formula & symmetry & functional & elastic constant C11 [GPa] & elastic constant C12 [GPa] & elastic constant C13 [GPa] & elastic constant C33 [GPa] & elastic constant C44 [GPa] & elastic constant C66 [GPa] \\
\hline
BaLaIn & P4/nmm & DFT-r2SCAN & 31.2 & 24.4 & 14.9 & 29.7 & 10.7 & 19.5 \\